Computed values

Calculations on monoclinic P3SSr6 [P21/c, #14] with r2SCAN+rVV10 yield a Sr–P nearest-neighbor distance of 2.91 Å and a Sr–S nearest-neighbor distance of 2.91 Å.
Calculations on rhombohedral Al2SeTh2 [R-3m, #166] with r2SCAN+rVV10 yield a D(EF) of 0.40 per eV per atom.
With r2SCAN+rVV10, we obtain for triclinic ZnHPO4·H2O [P-1, #2] a mh* (17° from a) of 4.1 mₑ and a hole effective mass mh* at 17° to the [1−10] axis of 11 mₑ.
With r²SCAN, we obtain for tetragonal Ag3O4Sb [P4122, #91] an E_f of -0.77 eV per atom.
With GGA-PBEsol, we obtain for Al7As4Sb3 [R3m] an E_f of -0.26 eV per atom.
With r2SCAN+rVV10 with HSE06 band edges, we obtain for Ni incorporated on the Mg sublattice in orthorhombic AsCaMgSbSr [Cmc21, #36] a zero-phonon line energy E_ZPL for capture of a hole by the defect with charge -1 of 0.81 eV, a reorganization energy for hole capture by the q = -1 defect of 0.16 eV, a free-to-bound emission peak (radiative hole capture, initial q = -1) of 0.65 eV and a FWHM at room temperature of the luminescence from hole capture by a centre of charge -1 of 0.22 eV.
Calculations on Zr incorporated on the La sublattice complexed with Si incorporated on the La sublattice in A-lanthanum oxide with r²SCAN (remark: the host may rearrange around Si_La–Zr_La(0)) yield a metastable (0/-) defect level above the top of the valence band of 4.04 eV.
With r²SCAN, we obtain for Fe3Ni2 [Pmna] an EFG Vzz (Ni) of 1.37 ×10²¹ V/m², an EFG asymmetry parameter η at the Ni site of 0.83, a Ni quadrupolar coupling constant CQ (absolute value) of 5.37 MHz and a frequency of the uppermost Ni NQR line of 2.98 MHz.